cubic Ac(111)/hexagonal K3Sb(0001) interface by r2SCAN+rVV10 with HSE06 band edges (remark: this method failed a lab check: a barrier's change between two metals on one substrate) => n-type Schottky barrier -0.342 eV, p-type Schottky barrier 1.21 eV
Al5As4Sb (#119) by MS1 (remark: doubtful) => hole effective mass (harmonic mean over directions) 0.293 mₑ